When tetragonal Pd2Fe3 (space group I4/mmm, #139) is calculated with SevenNet-0 (machine-learned potential), the cell volume V is 125.7 Å³, the number of formula units Z is 2 and the volume per atom is 12.57 Å³.
We ran r²SCAN+rVV10 on monoclinic Li2AgBiBr6 (space group C2, #5) and found that its volume of the conventional unit cell (Z = 2) is 540.8 Å³.
When tetragonal Y3AgZn2 (space group P4/mmm, #123) is calculated with PET-MAD-S 1.6 (machine-learned potential), the conventional cell volume (6 atoms) is 138.6 Å³ and the volume per atom is 23.10 Å³.
We ran PBE+D2 on orthorhombic zirconium monosilicide (space group Cmmm, #65) (remark: doubtful: it relaxed to a cell whose proportions differ from the given one's by over 8%) and found that its unit cell volume is 73.84 Å³, its number of atoms in the cell is 4 and its volume per atom is 18.46 Å³.
We ran SOGGA on L21-TiNi2Al and found that its unit cell volume is 196.7 Å³ and its number of atoms in the cell is 16.
We ran r²SCAN on monoclinic TaNbRe2 (space group C2/m, #12) and found that its unit cell volume is 129.2 Å³, its number of formula units Z is 2 and its volume per atom is 16.15 Å³.
We ran LDA on rhombohedral Al2NP (space group R3m, #160) and found that its volume of the conventional unit cell (hexagonal axes, Z = 6) is 349.0 Å³.
We ran r²SCAN+D3(BJ)-ATM on monoclinic BaCu2Al (space group C2/m, #12) and found that its unit-cell volume (8 atoms) is 180.5 Å³ and its volume per atom is 22.56 Å³.